PBE0 run on Ba2B6O9(OH)4 in P21 finished: cell volume (50 atoms) = 500.5 Å³
r2SCAN+U run on monoclinic Mo₂O₁₃P₃ in P2₁/c, No. 14 finished: unit cell volume = 1128 Å³, number of formula units Z = 4
SevenNet-l3i5 (machine-learned potential) run on defect chalcopyrite Ga₂CdSe₄ in I4̄, No. 82 finished: unit cell volume (14 atoms) = 380.5 Å³, volume per atom = 27.18 Å³
EAM (force field) run on AuCu in Pm-3m finished: unit cell volume = 28.99 Å³, number of formula units Z = 1
r2SCAN+rVV10 run on cubic NiO in Fm3̄m, No. 225 (remark: not the ground state) finished: unit cell volume = 72.81 Å³, number of formula units Z = 4
SevenNet-0 (machine-learned potential) run on tetragonal IrRuO₄ in I4₁md, No. 109 finished: volume of the unit cell (Z = 4) = 261.3 Å³, volume per atom = 10.89 Å³
DFT (PBEsol) run on Mn2IrRh2PtAl2 in P-4m2 finished: conventional cell volume = 108.5 Å³, number of formula units Z = 1
r2SCAN meta-GGA run on FeS in P63/mmc (remark: doubtful: a missing or small moment may come from starting with too little spin, or none) finished: volume of the conventional unit cell (Z = 2) = 49.40 Å³
r2SCAN+rVV10 run on trigonal La₄Ge₂I₃ in P3̄m1, No. 164 finished: unit cell volume (Z = 1) = 318.7 Å³
DFT (PBEsol) run on orthorhombic Au₄Rb₄Se₂TeS in Imm2, No. 44 finished: unit cell volume = 782.6 Å³, number of formula units Z = 2, volume per atom = 32.61 Å³
r2SCAN+rVV10 run on orthorhombic TcF₄ in Cmce, No. 64 finished: volume of the conventional unit cell (20 atoms) = 248.0 Å³
r2SCAN+rVV10 run on trigonal InScP₂ in P3m1, No. 156 finished: unit cell volume = 89.56 Å³, number of formula units Z = 1
r2SCAN meta-GGA run on triclinic InAsS₃Se in P1, No. 1 finished: unit-cell volume (Z = 1) = 163.7 Å³
r2SCAN meta-GGA run on Ti3Mo2Si3 in Amm2 finished: volume of the conventional unit cell = 471.7 Å³, number of atoms in the cell = 32, volume per atom = 14.74 Å³
PET-OMAD-S (machine-learned potential) run on tetragonal Nb₂CN in P4/mmm, No. 123 finished: unit-cell volume (4 atoms) = 42.99 Å³
r2SCAN meta-GGA run on orthorhombic Co₂Gd₂GeC in Immm, No. 71 finished: volume of the conventional unit cell = 205.4 Å³, number of formula units Z = 2, volume per atom = 17.12 Å³
r2SCAN+rVV10 run on orthorhombic TiCu₂Cs₂Te₄ in C222, No. 21 finished: unit-cell volume (18 atoms) = 574.4 Å³
DFT (PBEsol) run on monoclinic PtV₃Si₄ in Pm, No. 6 finished: volume of the conventional unit cell = 105.6 Å³, number of formula units Z = 1
r2SCAN meta-GGA run on tetragonal AlCuTi₂ in P4/mmm, No. 123 finished: volume of the unit cell (Z = 2) = 120.6 Å³
DFT-LDA run on Ba3ZnCd2 in P-3m1 finished: unit cell volume = 196.6 Å³, number of atoms in the cell = 6
r2SCAN+rVV10 run on orthorhombic UGdTe₄ in Imm2, No. 44 finished: unit cell volume (Z = 2) = 369.6 Å³
PBE+U run on rhombohedral NbMn₂ScO₆ in R3, No. 146 finished: volume of the conventional unit cell (hexagonal axes, Z = 3) = 361.5 Å³, volume per atom = 12.05 Å³
DFT (PBEsol) run on KHg4BiAs2 in P4mm finished: conventional cell volume = 217.0 Å³, number of formula units Z = 1
DFT (PBEsol) run on hexagonal AlRu in P6̄m2, No. 187 finished: unit-cell volume (2 atoms) = 27.42 Å³, volume per atom = 13.71 Å³